[r²SCAN] La₆InSi₂ (Immm): conventional cell volume (36 atoms) = 1134 Å³, volume per atom = 31.50 Å³
[rev-vdW-DF2] MoSbF (P-6m2): cell volume (6 atoms) = 111.4 Å³
[SCAN+rVV10] PbMg4SeTe4 (I4/mmm): volume of the conventional unit cell = 531.8 Å³, number of formula units Z = 2, volume per atom = 26.59 Å³
[r²SCAN] TlUF₆ (R-3m): cell volume V (hexagonal axes, 24 atoms) = 441.6 Å³
[PET-OMAD-S (machine-learned potential)] GeSi3 (Pmma): cell volume = 165.0 Å³, number of formula units Z = 2
[r²SCAN] CsGe2I6 (Fm-3m): unit-cell volume (Z = 4) = 1572 Å³
[r²SCAN] HfCu₅Zn₇ (Imm2): unit cell volume = 350.5 Å³, number of formula units Z = 2, volume per atom = 13.48 Å³
[r²SCAN] VReFe₄ (F-43m) (remark: doubtful): volume of the conventional unit cell = 299.2 Å³, number of atoms in the cell = 24
[GGA-PBEsol] InGa₃As₄ (Amm2): conventional cell volume (16 atoms) = 385.4 Å³
[r²SCAN] Hf₂CO (Fd-3m): cell volume V (Z = 16) = 777.0 Å³
[r2SCANh] Mg₇Al₂O₁₀ (C2/m): volume of the conventional unit cell = 1398 Å³, number of formula units Z = 8
[r²SCAN] Ti₆C (P-31m): unit cell volume = 110.7 Å³, number of formula units Z = 1, volume per atom = 15.82 Å³
[MACE-MPA-0 (machine-learned potential)] YGaAlN₃ (Cm): cell volume = 312.7 Å³, number of atoms in the cell = 24, volume per atom = 13.03 Å³
[SCAN] VFe₂Ga (Fm-3m): conventional cell volume (16 atoms) = 179.9 Å³
[r²SCAN] CoBe₂B (Pnma): cell volume V = 121.4 Å³, number of formula units Z = 4
[r²SCAN] CoAlSi (Cmce): unit cell volume = 633.1 Å³, number of formula units Z = 16
[WC] K₂ClI (R-3m): cell volume (hexagonal axes) = 439.0 Å³, number of formula units Z = 3
[MACE-MPA-0 (machine-learned potential)] bcc sodium: cell volume (2 atoms) = 73.23 Å³, volume per atom = 36.62 Å³
[r²SCAN] InAl₄Sb₅ (R3m): unit-cell volume (hexagonal axes) = 918.6 Å³, number of atoms in the cell = 30, volume per atom = 30.62 Å³
[rMS-RPBEl] wurtzite gallium(III) phosphide (P6₃mc): volume of the conventional unit cell (4 atoms) = 83.01 Å³
[GGA-PBEsol] NbPSe (Immm): cell volume V (Z = 4) = 204.2 Å³
[r²SCAN] CsNa₃Se₂ (R-3m): volume of the conventional unit cell (hexagonal axes) = 1147 Å³, number of formula units Z = 6
[EAM (force field)] TiTa₂W₅ (I4/mmm): volume of the unit cell (Z = 2) = 263.6 Å³, volume per atom = 16.48 Å³
[GGA-PBEsol] MgPtGa (P63/mmc): unit cell volume (Z = 2) = 95.89 Å³, volume per atom = 15.98 Å³